Calculated properties

DFT (r2SCAN) predicts that a (111)-oriented surface of Ir2Zr4N (Fd-3m, no. 227) (top layer Zr3N, then Ir) has a workfunction of 2.82 eV. hybrid DFT (HSE06) predicts that a (110)-oriented surface of Heusler SnNi2Ti (8.5 Å film) has a workfunction of 4.40 eV. hybrid DFT (HSE06) predicts that a (100)-oriented surface of Ni2LaGeN (Cmcm, no. 63) (7.3 Å film) has a workfunction of 3.60 eV. DFT (r2SCAN) predicts that a (11-20)-oriented surface of CuNiBa6 (P-31c, no. 163) (7.6 Å film) has a workfunction of 2.26 eV. DFT (r2SCAN) predicts that a (001)-oriented surface of Sn3PdBa (I4mm, no. 107) (top layer half a plane of Ba, then Pd) has a workfunction of 1.72 eV. r2SCAN+rVV10 gives a (201)-oriented surface of In4Hg3S (Cmmm, no. 65) a workfunction of 3.96 eV. r2SCAN+SOC predicts that a (110)-oriented surface of Ag4TeSe5 (I4/m, no. 87) (18.5 Å film) has a workfunction of 4.96 eV. DFT-LDA gives a (001)-oriented surface of AlCu2 (Cmcm, no. 63) (6.4 Å film) a workfunction of 4.86 eV. OFR2 predicts that a (110)-oriented surface of Bi2InY (P4/mmm, no. 123) (5.9 Å film) has a workfunction of 3.92 eV. DFT (r2SCAN) gives a (107)-oriented surface of BeCo2 (I4/mmm, no. 139) a workfunction of 4.51 eV. DFT (r2SCAN) predicts that the (110) surface of Mg2Ir5GaB2 (P4/mbm) (ending in MgIr2 over B) has a workfunction of 4.82 eV. DFT (r2SCAN) predicts that the (100) surface of CaCu2Sn2 (C2/m) has a workfunction of 2.53 eV. GAM predicts that a (101)-oriented surface of ZnTiZr4 (P4/mmm, no. 123) (12.0 Å film) has a workfunction of 3.33 eV. DFT (r2SCAN) gives a (001)-oriented surface of Yb-123 (Cu3YbBa2O7) (top layer Cu, then 2 O) a workfunction of 5.70 eV. hybrid DFT (HSE06) predicts that a (001)-oriented surface of Ni3La2Si2 (C2/m, no. 12) (5.9 Å film) has a workfunction of 3.48 eV. DFT (r2SCAN) predicts that a (100)-oriented surface of PdSrSb (I41md, no. 109) (4.5 Å film) has a workfunction of 3.11 eV. DFT (r2SCAN) gives a (010)-oriented surface of Al4NiNd (Cmcm, no. 63) (top layer Al, then Nd) a workfunction of 4.04 eV. DFT (r2SCAN) gives a (10-11)-oriented surface of Al7Ag2Ca3 (R-3m, no. 166) (top layer Al, then Ca) a workfunction of 3.41 eV. hybrid DFT (HSE06) predicts that the (11-20) surface of Cu4GaTe5 (R3m) (8.3 Å film) has a workfunction of 5.32 eV. DFT (r2SCAN) predicts that a (112)-oriented surface of In4AgBa (Cmcm, no. 63) has a workfunction of 3.56 eV. DFT (r2SCAN) gives a (001)-oriented surface of Pd3Y4Ge (Pmm2, no. 25) (top layer Y, then Pd, Pd, Y and Y) a workfunction of 3.02 eV. r2SCAN+rVV10 predicts that a (041)-oriented surface of TaAuTe5 (Cmcm, no. 63) (top layer Te (out of TaTe), then Te, Te, Te, Ta (out of TaTe) and AuTe2) has a workfunction of 4.62 eV. r2SCAN+rVV10 gives a (100)-oriented surface of InHg2CuSe4 (Cm, no. 8) (top layer 0.5 Hg (out of 2 Hg), then 2 Se) a workfunction of 5.52 eV. DFT (PBEsol) gives a (11-20)-oriented surface of Al3Cu2Rh (P-3m1, no. 164) (8.4 Å film) a workfunction of 4.71 eV.